First-principles data

With r²SCANh, we obtain for In<sub>15</sub>Ca<sub>8</sub>SbO<sub>32</sub> (space group Cm) (ISPIN = 1) an atomic volume of 14.2 Å^3/atom.
Calculations on V<sub>2</sub>TaS<sub>5</sub>Se (space group P3m1) with rVV10 yield an atomic volume of 19.0 Å^3/atom.
Calculations on Ga<sub>2</sub>Ti<sub>6</sub>C (space group P4/mmm) (+2% [001] uniaxial strain) with PET-MAD-S 1.6 (machine-learned potential) yield an atomic volume of 15.2 Å^3/atom.
With r²SCAN+rVV10, we obtain for PaLa<sub>2</sub>K<sub>2</sub>Se<sub>6</sub> (space group C2/m) an atomic volume of 33.8 Å^3/atom.